Computed values

[r2SCAN] Mn3Ag in Pm-3m: cell volume V = 62.96 Å³, number of formula units Z = 1
[PBEsol] potassium tantalum nitride (KTaN₂) in Fd-3m: volume of the unit cell = 689.1 Å³, number of formula units Z = 8
[PET-MAD-S 1.6 (machine-learned potential)] thallium magnesium rhodium iodide (TlMgRhI₆) in P312: unit cell volume (9 atoms) = 352.3 Å³, volume per atom = 39.14 Å³
[r2SCAN] A15 Mo₃Si: unit-cell volume (8 atoms) = 116.6 Å³, volume per atom = 14.57 Å³
[HSE06+D3(BJ)] Sb₂Se₂Te in Cm: volume of the conventional unit cell (Z = 2) = 269.6 Å³, volume per atom = 26.96 Å³
[AM05] tin platinum oxide (SnPtO₄) in Cmmm: unit cell volume (Z = 2) = 140.7 Å³
[HSE06] BiMg₈RhSn₁₄O₄₀ in Pm: unit cell volume = 827.5 Å³, number of atoms in the cell = 64, volume per atom = 12.93 Å³
[Stillinger-Weber (force field)] Hg₅S₂Se₃ in I-4m2: unit-cell volume = 537.7 Å³, number of formula units Z = 2
[PBE] cobalt titanium ruthenium silicide (Co₂TiRuSi₈) in Pmm2: unit cell volume (12 atoms) = 171.0 Å³
[r2SCAN] SrSn₂Bi₂ intermetallic in R-3m: volume of the conventional unit cell (hexagonal axes, 15 atoms) = 516.9 Å³
[r2SCAN] Mg₂ZrIn₃ intermetallic in Cmmm: cell volume (12 atoms) = 260.5 Å³, volume per atom = 21.71 Å³
[r2SCAN] Zn₅SeTe₄ in I-4: cell volume V = 546.0 Å³, number of formula units Z = 2
[r2SCAN] lithium dysprosium sulfide (Li₇DyS₅) in P2/m: unit cell volume (Z = 2) = 455.5 Å³, volume per atom = 17.52 Å³
[r2SCAN] ordered Cd₀.₅Zn₀.₅Al₂O₄ in F-43m: unit cell volume = 558.9 Å³, number of atoms in the cell = 56
[r2SCAN] barium chromium oxide (Ba₅Cr₅O₁₄) in P-3m1: volume of the conventional unit cell (24 atoms) = 340.3 Å³
[SevenNet-0 (machine-learned potential)] Li3VO4 in I-43m: unit-cell volume = 564.9 Å³, number of atoms in the cell = 64
[optB86b-vdW] hexagonal Na₃Bi in P6₃/mmc: volume of the conventional unit cell = 245.2 Å³, number of atoms in the cell = 8
[HSE06] Ta₃CuZn₂ intermetallic in P4/mmm: unit cell volume (6 atoms) = 93.78 Å³, volume per atom = 15.63 Å³
[r2SCAN] CaCuAs in P63/mmc: unit-cell volume (Z = 2) = 119.0 Å³, volume per atom = 19.83 Å³
[r2SCAN] Sn3WO6 in P21/m: unit cell volume = 353.2 Å³, number of formula units Z = 2
[HSE06] LiGaO2 in Pna21: unit cell volume = 172.5 Å³, number of formula units Z = 4
[SG4] ordered PbZnS₀.₅Se₁.₅ in R3m: unit cell volume (hexagonal axes) = 661.6 Å³, number of atoms in the cell = 24
[OFR2] β-Mo₂N: unit cell volume = 142.6 Å³, number of formula units Z = 4
[GFN1-xTB (tight binding)] silver copper bromide (AgCuBr₂) in P3m1: unit-cell volume (4 atoms) = 110.8 Å³
[r2SCAN] magnesium molybdenum boride (MgMo₂B₂) in P4/mbm: unit-cell volume (Z = 2) = 113.3 Å³, volume per atom = 11.33 Å³
[r2SCAN] barium copper oxide (Ba₂Cu₂O₃) in C2/m: volume of the unit cell (Z = 2) = 295.5 Å³
[r2SCAN] strontium gold silicide (SrAuSi₃) in I4mm: conventional cell volume (10 atoms) = 195.2 Å³
[PBE] ordered Sn₀.₇₅Si₀.₂₅O₂ in Cmmm: unit-cell volume = 272.5 Å³, number of atoms in the cell = 24
[r2SCAN] HfNb2Mo3 in Cmmm: cell volume V = 205.5 Å³, number of atoms in the cell = 12
[r2SCAN] La₃Pt₃Al₈ intermetallic in C2/m: conventional cell volume = 553.6 Å³, number of atoms in the cell = 28
[r2SCAN] delafossite AgInO₂: unit cell volume (hexagonal axes) = 177.7 Å³, number of formula units Z = 3
[LDA] Sc₄SN₃ in Pm-3m: unit cell volume = 98.60 Å³, number of atoms in the cell = 8, volume per atom = 12.33 Å³